Formula  Space group  Method  Result
Cl3 Hg1 K1  Pm-3m  HSE06  cell volume 147.5 Å³; number of atoms in the cell 5
Al4 Ir1 Rh3  P4/mmm  WC  unit-cell volume (8 atoms) 106.8 Å³
Ag1 Cd1 Cu1 Se4 Si1  I-4  HSE06  unit cell volume 387.5 Å³; number of formula units Z 2
Cd1 Se4 Zn3  P-43m  PBEsol  conventional cell volume 190.2 Å³; number of formula units Z 1
C1 Mn2 Ti1  I4/mmm  r²SCAN  cell volume (8 atoms) 95.92 Å³
Ca2 P4 Sn1 Zr1  P2/m  GAM  unit cell volume (Z = 1) 176.8 Å³
Pd3 Pt3 Sc2  Pmmm  r²SCAN  unit cell volume 126.3 Å³; number of formula units Z 1
β-Li3PS4  -  r²SCAN  cell volume V (Z = 4) 646.7 Å³; volume per atom 20.21 Å³
Ag1 F5 Mg2  Cmcm  HSE06  unit-cell volume (Z = 4) 406.0 Å³
In3 Sb1 Te6 Y2  Cm  HSE06  unit-cell volume (Z = 2) 831.9 Å³; volume per atom 34.66 Å³
Ba2 In1 Se5 Sm1  Cmc2_1  r2SCANh  unit cell volume (Z = 4) 1107 Å³
Cd1 Se1 Te1 Zn1  P3m1  r²SCAN  conventional cell volume 229.7 Å³; number of formula units Z 2
Cu1 Mg1 O2  Pmc2_1  PET-OMat-S (machine-learned potential)  volume of the conventional unit cell (Z = 2) 96.01 Å³
La1 Pt2 Zn2  P4/mmm  r²SCAN  volume of the conventional unit cell (Z = 1) 97.95 Å³
UCuSn  P63/mmc  r²SCAN  volume of the conventional unit cell (6 atoms) 120.9 Å³
CsZnSb2  P21/c  r²SCAN  cell volume V 609.3 Å³; number of atoms in the cell 16
wurtzite ZnO  -  LDA  unit-cell volume (4 atoms) 45.32 Å³
C1 Mo1 N2 Zr2  P3m1  PBEsol  unit cell volume (Z = 1) 68.10 Å³
Al1 Cu1 Te4 Zn2  I-42m  r²SCAN  unit-cell volume (16 atoms) 447.7 Å³
Al2 Ba1 Ge1 In1  Imm2  PBEsol  unit-cell volume 242.3 Å³; number of formula units Z 2; volume per atom 24.23 Å³
O4 Si3  P2  r²SCAN  unit cell volume (Z = 11) 1076 Å³
Ag1 B1 Pd2  R-3m  r²SCAN  cell volume (hexagonal axes, Z = 3) 168.7 Å³
Cu1 Ni2 Se6  C2/m  rVV10  cell volume V 348.0 Å³; number of formula units Z 2; volume per atom 19.34 Å³
Cl6 Cr1 Cs2 Fe1  C2/m  SevenNet-l3i5 (machine-learned potential)  unit cell volume 565.7 Å³; number of atoms in the cell 20
Si1 Zr1  Cmcm  PBE  unit cell volume 165.6 Å³; number of formula units Z 4; volume per atom 20.70 Å³
ordered Mg0.25Zn0.75Se  P-43m  HSE06  cell volume V 191.0 Å³; number of atoms in the cell 8; volume per atom 23.88 Å³
Ge1 Rb12 S24 Zn17  C2  r²SCAN  unit cell volume 2635 Å³; number of formula units Z 2
Ir3 Ni1 Np2  R-3m  r²SCAN  unit cell volume (hexagonal axes, Z = 3) 311.2 Å³; volume per atom 17.29 Å³
As27 In11 Mg8 Sn8  I-4m2  r2SCAN+rVV10  unit cell volume 2992 Å³; number of atoms in the cell 108
Ag2 Al2 S1 Te3  P1  PBEsol  unit-cell volume (8 atoms) 218.4 Å³
Hf3ZrCo2  Pmc21  r²SCAN  unit cell volume 216.8 Å³; number of atoms in the cell 12
Ca1 Mo1 N2  I-42d  PBE  unit cell volume 226.6 Å³; number of atoms in the cell 16